Simulation summary

[r2SCAN meta-GGA] Ag7InF12 in R-3: ΔHf = -1.5 eV/atom
[r2SCAN meta-GGA] MgNi3C in Pm-3m: absolute ratio of negative- to positive-Grüneisen mode contributions to thermal expansion at room temperature, calculated with r²SCAN = 0.00 %, fully quasi-harmonic mean linear thermal expansivity at room temperature computed with r2SCAN = 9.4 10⁻⁶/K
[r2SCAN meta-GGA] cubic BaLiCl3 in Pm-3m: minimum lithium–chlorine bond distance d_min = 2.43 Å, minimum barium–chlorine bond distance d_min = 3.44 Å
[r2SCAN meta-GGA] Co2B in Pnma: 3d-projected electron count per Co site in the occupied bands = 7.8, mean energy of the filled cobalt 3d states measured from the Fermi level = -2.45 eV, 2p-projected electron count per B site in the occupied bands = 2.8, mean energy of the filled boron 2p states measured from the Fermi level = -4.55 eV